DFT results

We ran r2SCAN+U on Mn3O2F4 [P41212] and found that its unit cell volume is 415.4 Å³, its number of formula units Z is 4 and its volume per atom is 11.54 Å³.
We ran GGA-PBEsol on CGe2PbSi2 [P3m1] and found that its unit cell volume (Z = 1) is 121.5 Å³.
We ran GGA-PBEsol on AlKO4Si [I-4] and found that its unit cell volume (14 atoms) is 216.1 Å³.
We ran PET-OMAD-S (machine-learned potential) on AgGaSTe [I212121] and found that its unit cell volume (Z = 4) is 400.3 Å³.